First-principles data

## Li4SrBi2 (R-3m)
r2SCAN meta-GGA results
unit cell volume (hexagonal axes, Z = 3): 514.4 Å³

## triclinic NaAgPb2F11 (#2)
r2SCAN meta-GGA results
unit cell volume (Z = 1): 232.2 Å³
volume per atom: 15.48 Å³

## GaAs
DFT (PBEsol) results
unit cell volume (8 atoms): 181.6 Å³

## Mg3ZnO2S2 (C2)
SevenNet-l3i5+D3(BJ) (machine-learned potential) results
unit cell volume: 256.6 Å³
number of atoms in the cell: 16

## rhombohedral Y9Ir7 (#148)
r2SCAN meta-GGA results
unit cell volume (hexagonal axes, Z = 3): 1064 Å³
volume per atom: 22.16 Å³

## tetragonal In2Cu2BiSb (#115)
DFT-LDA results
unit cell volume: 131.0 Å³
number of atoms in the cell: 6

## wurtzite InP (#186)
PET-MAD-S 1.6+D3(BJ) (machine-learned potential) results
unit cell volume: 101.4 Å³
number of formula units Z: 2
volume per atom: 25.35 Å³

## cubic Si4Ge3C (#215)
GFN1-xTB (tight binding) results
unit cell volume: 155.9 Å³
number of atoms in the cell: 8

## hexagonal MoBe4C3 (#194)
r2SCAN meta-GGA results
unit cell volume (16 atoms): 120.8 Å³

## rhombohedral Mg2HfTiO6 (#146)
r2SCAN-L results
unit cell volume (hexagonal axes): 321.4 Å³
number of formula units Z: 3
volume per atom: 10.71 Å³

## rhombohedral Mg3Cd5Se2Te6 (#160)
PET-OMat-S (machine-learned potential) results
unit cell volume (hexagonal axes): 1626 Å³
number of atoms in the cell: 48
volume per atom: 33.87 Å³

## monoclinic Sn3N2P2 (#11)
SevenNet-0 (machine-learned potential) results
remark: doubtful: it relaxed to a cell whose proportions differ from the given one's by over 8%
unit cell volume: 312.5 Å³
number of formula units Z: 2

## orthorhombic Ti3MoSi2 (#65)
HSE06 hybrid DFT results
unit cell volume: 177.1 Å³
number of atoms in the cell: 12

## cubic Cs2BaSiO4 (#198)
r2SCAN meta-GGA results
unit cell volume (32 atoms): 637.4 Å³

## monoclinic Sb2S3 (#12)
PBE+D3(BJ) results
unit cell volume (Z = 4): 476.5 Å³

## tetragonal URh2Ge2 (#139)
HSE06 hybrid DFT results
unit cell volume: 175.8 Å³
number of formula units Z: 2

## CuPtNiAl3 (P4mm)
DFT (PBEsol) results
unit cell volume (Z = 1): 78.04 Å³

## rhombohedral Pb3Te2Br2 (#166)
vdW-DF-cx results
unit cell volume (hexagonal axes, Z = 3): 723.2 Å³

## orthorhombic Cs2As3 (#69)
DFT (PBEsol) results
unit cell volume (Z = 8): 1552 Å³
volume per atom: 38.79 Å³

## defect chalcopyrite CdIn2Te4 (I-4)
HSE06 hybrid DFT results
unit cell volume: 509.9 Å³
number of formula units Z: 2

## tetragonal Cs2Po (#136)
r2SCAN+rVV10 results
unit cell volume: 447.9 Å³
number of formula units Z: 2

## rhombohedral LaSc2Au4Zn (#166)
r2SCAN meta-GGA results
unit cell volume (hexagonal axes, 24 atoms): 507.4 Å³

## trigonal TiNb2Ru2N5 (#156)
PET-OMAD-S (machine-learned potential) results
unit cell volume (10 atoms): 102.0 Å³
volume per atom: 10.20 Å³

## tetragonal CdCl2 (#136)
PET-MAD-S 1.6 (machine-learned potential) results
unit cell volume: 153.0 Å³
number of atoms in the cell: 6